Simulation summary

DFT-PBEsol run on orthorhombic GeSi7 (Amm2, No. 38) finished: unit cell volume = 327.1 Å³, number of formula units Z = 2, volume per atom = 20.44 Å³
DFT-r2SCAN run on monoclinic Ru3ScGe (P2_1/m, No. 11) finished: conventional cell volume (Z = 4) = 304.4 Å³, volume per atom = 15.22 Å³
DFT-PBEsol run on cubic Rh2CuSe4 (Fd-3m, No. 227) finished: conventional cell volume = 1076 Å³, number of atoms in the cell = 56
PET-MAD-S 1.6 (machine-learned potential) run on LiAuSe (Cmcm) finished: cell volume V = 297.0 Å³, number of formula units Z = 4
CHGNet 0.3.0 (machine-learned potential) run on hexagonal MoZrP (P-62m, No. 189) finished: cell volume V (Z = 3) = 145.4 Å³
DFT-PBEsol run on FrLiHgTe2 (I-4m2) finished: unit-cell volume (Z = 2) = 331.7 Å³, volume per atom = 33.17 Å³
PET-MAD-S 1.6 (machine-learned potential) run on cubic InRbCs2F6 (Fm-3m, No. 225) finished: unit cell volume (Z = 4) = 844.0 Å³
DFT-r2SCAN run on MgZnSe2 (P-4m2) finished: volume of the conventional unit cell = 390.4 Å³, number of formula units Z = 4, volume per atom = 24.40 Å³
MACE-MPA-0 (machine-learned potential) run on orthorhombic MoNbTi2Si4 (Pmmm, No. 47) finished: cell volume V = 118.0 Å³, number of formula units Z = 1, volume per atom = 14.75 Å³
DFT-PBEsol run on tetragonal Ti2Ta2GeSi (P4mm, No. 99) finished: unit cell volume = 93.27 Å³, number of formula units Z = 1
DFT-r2SCAN run on monoclinic NpBa2K3O6 (C2/m, No. 12) finished: unit cell volume (Z = 2) = 461.0 Å³, volume per atom = 19.21 Å³
MACE-MPA-0 (machine-learned potential) run on monoclinic LaCa2SbO6 (P2_1/c, No. 14) finished: cell volume V = 287.8 Å³, number of atoms in the cell = 20, volume per atom = 14.39 Å³
PET-OMat-S (machine-learned potential) run on tetragonal SnNbTa (I4mm, No. 107) finished: conventional cell volume = 116.0 Å³, number of formula units Z = 2
DFT-PBEsol run on monoclinic BiAgCa2Te4 (P2/m, No. 10) finished: volume of the unit cell = 241.0 Å³, number of formula units Z = 1, volume per atom = 30.12 Å³
rigid-ion Morse (force field) run on double perovskite TiCa2SiO6 finished: unit cell volume = 419.4 Å³, number of formula units Z = 4
DFT-r2SCAN run on orthorhombic CaZrO3 (Pnma) finished: volume of the unit cell (Z = 4) = 257.8 Å³, volume per atom = 12.89 Å³
DFT (LDA) run on NaTl-type LiZn (Fd-3m) finished: volume of the unit cell = 211.8 Å³, number of formula units Z = 8, volume per atom = 13.24 Å³
PET-OMat-S (machine-learned potential) run on monoclinic Cu3NiPt2 (C2/m, No. 12) finished: unit-cell volume = 156.3 Å³, number of atoms in the cell = 12
r2SCAN+U run on monoclinic Pu2AcRb3O9 (C2, No. 5) finished: conventional cell volume (30 atoms) = 523.8 Å³, volume per atom = 17.46 Å³
vdW-DF3-opt2 run on MoOBr2Cl2 (P1) finished: unit cell volume (6 atoms) = 144.0 Å³
PET-OMat-S+D3(BJ) (machine-learned potential) run on trigonal aluminum antimonate (P3_121, No. 152) finished: volume of the unit cell (18 atoms) = 271.5 Å³
r2SCAN+U run on tetragonal UNa3F8 (I4/mmm, No. 139) finished: conventional cell volume (Z = 2) = 315.4 Å³
WC run on tetragonal Al6AgBa (P4/mmm, No. 123) finished: unit-cell volume (Z = 1) = 170.6 Å³
r2SCAN+rVV10 run on cubic lead manganite (Pm-3m, No. 221) finished: unit-cell volume (Z = 1) = 55.50 Å³
PET-OMat-S (machine-learned potential) run on orthorhombic Li2GeSe3 (Imm2, No. 44) finished: cell volume V = 291.1 Å³, number of formula units Z = 2, volume per atom = 24.26 Å³
PBE+D3(BJ) run on rhombohedral Ga2Cu2Se3Te (R3m, No. 160) finished: conventional cell volume (hexagonal axes) = 539.4 Å³, number of atoms in the cell = 24
PET-OMAD-S (machine-learned potential) run on cubic cesium lead bromide (Pm-3m, No. 221) finished: volume of the conventional unit cell = 202.6 Å³, number of formula units Z = 1
DFT-r2SCAN run on tetragonal Pt3Ni5 (P4/mmm, No. 123) finished: conventional cell volume = 100.3 Å³, number of formula units Z = 1
r2SCAN+rVV10 run on RhTa5O10F8 (P-1) finished: unit cell volume (Z = 1) = 324.0 Å³
DFT-r2SCAN run on hexagonal Ti8Sb (P6_3/mmc, No. 194) finished: cell volume V (Z = 2) = 320.2 Å³, volume per atom = 17.79 Å³
DFT (LDA) run on tetragonal manganese sulfide (I-4m2, No. 119) finished: unit cell volume (Z = 2) = 74.39 Å³
r2SCAN+U+rVV10 run on rhombohedral MnCa3Cl8 (R-3m, No. 166) finished: volume of the conventional unit cell (hexagonal axes, Z = 3) = 945.4 Å³, volume per atom = 26.26 Å³